Calculated properties

AlGaMgSeS2Te [No. 1]
functional: PET-OMAD-S+D3(BJ) (machine-learned potential)
conventional cell volume (Z = 1): 165.9 Å³
volume per atom: 23.70 Å³

InGa2Al2P5 [I-4m2]
functional: r2SCAN meta-GGA
cell volume: 428.2 Å³
number of atoms in the cell: 20